Computed values

formula & symmetry & system & method & result \\
\hline
ZnHF & Pmn2$_1$, #31 & - & G0W0+BSE & binding energy of the lowest direct exciton 0.638 eV; energy of the lowest bright exciton 4.235 eV; onset of strong absorption (10 per μm) 4.018 eV; reflectance at 589 nm 13.22 %; refractive index at 589 nm 2.143 \\
Li2YO6I & R-3 & at 4 GPa & HSE06+BSE & binding energy of the lowest direct exciton 1.598 eV; energy of the lowest bright exciton 4.375 eV; refractive index at 589 nm with excitons 1.952 \\
SrN$_6$ & P2$_1$/m, #11 & using the BaN$_6$ cell parameters & HSE06+BSE & binding energy of the lowest direct exciton 2.807 eV \\
dipotassium peroxide & Cmce, #64 & +1.5% axial strain along [100] at fixed cross-section & HSE06+BSE & binding energy of the lowest direct exciton 2.553 eV; energy of the lowest bright exciton 3.092 eV \\
monoclinic indium orthotantalate & - & (001) plane strained biaxially by +1% & HSE06+BSE & binding energy of the lowest direct exciton 0.528 eV; energy of the lowest bright exciton 4.941 eV; refractive index at 589 nm with excitons 2.238 \\
HfZr$_2$TiO$_8$ & Pm, #6 & (001) plane strained biaxially by +3% & G0W0+BSE & binding energy of the lowest direct exciton 1.424 eV; energy of the lowest bright exciton 4.500 eV; refractive index at 589 nm with excitons 1.854 \\
SiGeO$_4$ & I$\bar{4}$, #82 & 1/1 superlattice & HSE06+BSE & binding energy of the lowest direct exciton 1.425 eV; energy of the lowest bright exciton 5.954 eV; refractive index at 589 nm with excitons 1.621 \\
Rb3GaF6 & P-1 & - & HSE06+BSE & binding energy of the lowest direct exciton 1.952 eV; energy of the lowest bright exciton 6.782 eV; refractive index at 589 nm with excitons 1.502 \\